[r2SCAN+DMFT at 600 K with a fixed double counting] intermetallic Mn₉Fe₄Ga₁₁ (No. 65): spectral weight on magnetic ions normalised to the total at the poorer edge of the DMFT energy gap, assigned 0 if there is no gap or a broad band sets it = 0.00 %
[r2SCAN+DMFT at 600 K with a fixed double counting] MgScV2MoN5 (P63mc), double counting: fixed, bands: r2scan, kelvin: 600: spectral weight on magnetic ions normalised to the total at the poorer edge of the DMFT energy gap, assigned 0 if there is no gap or a broad band sets it = 0.00 %
[r2SCAN+DMFT at 600 K with a fixed double counting] ThNb₂C₂ (thorium niobium carbide) (No. 15): spectral weight on magnetic ions normalised to the total at the poorer edge of the DMFT energy gap, assigned 0 if there is no gap or a broad band sets it = 0.00 %
[PBEsol+DMFT at 600 K] VO (vanadium oxide) (No. 59), double counting: following, bands: pbesol, kelvin: 600: spectral weight on magnetic ions normalised to the total at the poorer edge of the DMFT energy gap, assigned 0 if there is no gap or a broad band sets it = 92 %
[r2SCAN+DMFT at 600 K with a fixed double counting] Nb₂Mn₃Te (niobium manganese telluride) (No. 5), double counting: fixed, bands: r2scan, kelvin: 600: spectral weight on magnetic ions normalised to the total at the poorer edge of the DMFT energy gap, assigned 0 if there is no gap or a broad band sets it = 0.00 %
[PBEsol+DMFT at 600 K with J = 0.57 eV and a fixed double counting] Ti₄MnInGaAl (No. 47), j: 0.57, double counting: fixed, bands: pbesol, kelvin: 600: spectral weight on magnetic ions normalised to the total at the poorer edge of the DMFT energy gap, assigned 0 if there is no gap or a broad band sets it = 0.00 %
[PBEsol+DMFT at 600 K with a fixed double counting] intermetallic LiCo₂Ni₅ (No. 42): spectral weight on magnetic ions normalised to the total at the poorer edge of the DMFT energy gap, assigned 0 if there is no gap or a broad band sets it = 0.00 %, mean long-time local moment on cobalt in dynamical mean-field theory = 1.00 μ_B
[r2SCAN+DMFT at 600 K with U = 7.8 eV, J = 0.93 eV and a fixed double counting] intermetallic YCo₂Cu₃ (No. 51), u: 7.8, j: 0.93, double counting: fixed, bands: r2scan, kelvin: 600: spectral weight on magnetic ions normalised to the total at the poorer edge of the DMFT energy gap, assigned 0 if there is no gap or a broad band sets it = 0.00 %
[PBEsol+DMFT at 600 K with a fixed double counting] intermetallic Ti₃Mn₂In (No. 123): spectral weight on magnetic ions normalised to the total at the poorer edge of the DMFT energy gap, assigned 0 if there is no gap or a broad band sets it = 0.00 %
[r2SCAN+DMFT at 600 K with a fixed double counting] intermetallic NdCo₉Ga₄ (No. 140) (remark: 4f levels left out; 4f moments left out): spectral weight on magnetic ions normalised to the total at the poorer edge of the DMFT energy gap, assigned 0 if there is no gap or a broad band sets it = 0.00 %, mean long-time local moment on cobalt in dynamical mean-field theory = 0.41 μ_B
[PBEsol+DMFT at 600 K with a fixed double counting] intermetallic TiRh (No. 123): spectral weight on magnetic ions normalised to the total at the poorer edge of the DMFT energy gap, assigned 0 if there is no gap or a broad band sets it = 0.00 %
[r2SCAN+DMFT at 600 K with a fixed double counting] TaFeAs (tantalum iron arsenide) (No. 62): spectral weight on magnetic ions normalised to the total at the poorer edge of the DMFT energy gap, assigned 0 if there is no gap or a broad band sets it = 0.00 %